First-principles data

We ran r2SCAN's bands fitted to HSE06's (with spin-orbit coupling) on CaMgS2 in R-3m and found that its E_CBM − E_VBM of the bands used (HSE06+SOC) is 3.76 eV.
When corundum-type gallium(III) oxide is calculated with r2SCAN's bands fitted to HSE06's (with spin-orbit coupling), the E_CBM − E_VBM of the bands used (HSE06+SOC) is 4.64 eV.
When Mg3SeS2 in Cc, no. 9 is calculated with r2SCAN's bands fitted to HSE06's (with spin-orbit coupling), the E_CBM − E_VBM of the bands used (HSE06+SOC) is 4.04 eV.
We ran r2SCAN's bands fitted to HSE06's (with spin-orbit coupling) on Zn2SnSiAs4 in I-4 and found that its E_CBM − E_VBM of the bands used (HSE06+SOC) is 1.31 eV.
We ran r2SCAN's bands fitted to HSE06's (with spin-orbit coupling) on magnesium cyanamide in R-3m, no. 166 and found that its E_CBM − E_VBM of the bands used (HSE06+SOC) is 5.15 eV.
We ran r2SCAN's bands fitted to HSE06's (with spin-orbit coupling) on chalcopyrite BeGeAs2 and found that its E_CBM − E_VBM of the bands used (HSE06+SOC) is 1.19 eV.
When Ti3Nb3SbTe13 in R3m, no. 160 (temperature: 600, bands: hse06, carriers: holes, doping: 21) is calculated with r2SCAN's bands fitted to HSE06's (with spin-orbit coupling), the E_CBM − E_VBM of the bands used (HSE06+SOC) is 0.86 eV.
When Cd2Te3O8 in C2, no. 5 is calculated with r2SCAN's bands fitted to HSE06's (with spin-orbit coupling), the E_CBM − E_VBM of the bands used (HSE06+SOC) is 4.53 eV.
When CaAl2Si2-type BaMg2As2 (temperature: 300, bands: hse06, carriers: holes, doping: 19) is calculated with r2SCAN's bands fitted to HSE06's (with spin-orbit coupling), the E_CBM − E_VBM of the bands used (HSE06+SOC) is 1.57 eV.
We ran r2SCAN's bands fitted to HSE06's (with spin-orbit coupling) on Ruddlesden-Popper Ba2PbO4 in I4/mmm and found that its E_CBM − E_VBM of the bands used (HSE06+SOC) is 2.42 eV.
When delafossite CuInO2 in R-3m is calculated with r2SCAN's bands fitted to HSE06's (with spin-orbit coupling), the E_CBM − E_VBM of the bands used (HSE06+SOC) is 1.70 eV.